{"formula": "PbMgSe₂", "sg": "#12", "xc": "r2SCAN meta-GGA", "unit cell volume (Z = 4) [Å³]": 401.1}
{"formula": "Y₂O₂BrI", "sg": "#99", "xc": "HSE06+D3", "unit cell volume [Å³]": 134.6, "number of formula units Z": 1}
{"formula": "TiTaC2", "sg": "P4/mmm", "xc": "LAK", "unit cell volume (4 atoms) [Å³]": 43.52, "volume per atom [Å³]": 10.88}
{"formula": "L12 FePd₃", "xc": "PET-OMat-S (machine-learned potential)", "unit cell volume [Å³]": 58.76, "number of formula units Z": 1}